Simulation summary

When the Sr₃Fe₂O₅(110) surface [Cmmm] (terminated by half a layer of Sr over O, Sr and O and, on the other side, terminated by half a layer of Sr over O) is calculated with r2SCAN+U, the average of the principal surface stresses (mean of both faces, tension positive) is 1.4 N/m.

We ran DFT (r2SCAN) on the 1212-type TlBa₂PrCu₂O₇(100) surface (terminated by Tl₀.₅O (out of TlCu₂O₄) over Ba₂PrO₃ and, on the other side, terminated by Tl₀.₅Cu₂O₃ (out of TlCu₂O₄) over Ba₂PrO₃) and found that its average of the principal surface stresses (mean of both faces, tension positive) is 0.9 N/m.